Simulation summary

Calculations on Ag4 Zn3 (space group I4/mmm) with GGA-PBEsol yield a N(E) within ~0.2 eV of E_F of 0.239 states/eV per atom.
Calculations on Pb2FeBiO6 (space group Fm-3m) (on the lattice of Ba2FeBiO6) with r²SCAN yield a N(E) within ~0.2 eV of E_F of 0.102 states/eV per atom, a spin polarization near E_F of 51.23 % and a maximum local spin moment of 2.918 μB.
Calculations on Ru1 Si3 Sr1 (space group I4mm) (lattice fixed to that of SrRuGe3) with GGA-PBEsol yield a N(E) within ~0.2 eV of E_F of 0.568 states/eV per atom, a directionally averaged bare plasma frequency of 3.968 eV, an ω_p (basal plane) of 4.126 eV, an ω_p ∥ c of 3.631 eV, a direction-averaged ρλ of 15.72 10⁻¹⁶ Ω m² and a (ρλ)_ab of 14.61 10⁻¹⁶ Ω m².
With BEEF-vdW, we obtain for a thin (110)-oriented layer of Au3 Cu1 Hf2 (~7 Å thick, outermost Au replaced by Hg) a N(E) within ~0.2 eV of E_F of 0.841 states/eV per atom.
Calculations on platinum (Pt) (space group R-3m) with MS-PBEl yield a N(E) within ~0.2 eV of E_F of 1.703 states/eV per atom, a Fermi-surface average of v_F of 3.805 10⁵ m/s and an E − E_fcc of 44.94 meV atom⁻¹.
With rev-vdW-DF2, we obtain for the (10-10) face of Cu2 V1 (space group P6/mmm) (7.2 Å thick film) a N(E) within ~0.2 eV of E_F of 0.984 states/eV per atom.
With WC, we obtain for Ba1 O6 P1 W1 (space group P312) a N(E) within ~0.2 eV of E_F of 0.329 states/eV per atom.
With r²SCAN, we obtain for Co2PtCu (space group Pmmm) a N(E) within ~0.2 eV of E_F of 0.728 states/eV per atom, a Fermi-surface average of v_F of 3.726 10⁵ m/s, a spin polarization near E_F of -59.84 %, a maximum local spin moment of 2.086 μB and an orbital magnetic moment μ_L of the most magnetic species of 0.082 μB.
Calculations on Se3 Ta1 Te1 W1 (space group P3m1) with rVV10 yield a N(E) within ~0.2 eV of E_F of 0.564 states/eV per atom.
With PBEsol+SOC, we obtain for Pd5 Zn1 (space group Cmmm) a N(E) within ~0.2 eV of E_F of 1.075 states/eV per atom.
With GGA-PBEsol, we obtain for Ag2 Sn1 (space group Cmcm) a N(E) within ~0.2 eV of E_F of 0.333 states/eV per atom.
With LDA, we obtain for Cu1 In1 Sc1 Y1 (space group F-43m) a N(E) within ~0.2 eV of E_F of 0.916 states/eV per atom and a Fermi-surface average of v_F of 2.153 10⁵ m/s.
Calculations on Al1 Au3 Zn2 (space group Cmmm) (under 2.5 GPa) with TASK yield a N(E) within ~0.2 eV of E_F of 0.209 states/eV per atom.
Calculations on niobium(IV) sulfide (NbS2) (space group R-3m) (-3% strain along [11-20], no Poisson relaxation) with SCAN+rVV10 yield a N(E) within ~0.2 eV of E_F of 0.543 states/eV per atom and a Fermi-surface average of v_F of 4.802 10⁵ m/s.
With LDA, we obtain for a (001) film of LaRhAl2 (about 11 Å thick (on the ordered crystal's own axes)) a N(E) within ~0.2 eV of E_F of 0.651 states/eV per atom.
Calculations on As1 Bi1 Lu4 Sb2 (space group P2/m) with MS-B86bl yield a N(E) within ~0.2 eV of E_F of 0.140 states/eV per atom.